compound; space group; theory; result
Mg4ZnO5; C2/m; r2SCAN+rVV10; "unit cell volume 186.2 Å³; number of formula units Z 2"
Al3 As1 P2; P3m1; PET-OMAD-S (machine-learned potential); unit cell volume (6 atoms) 127.5 Å³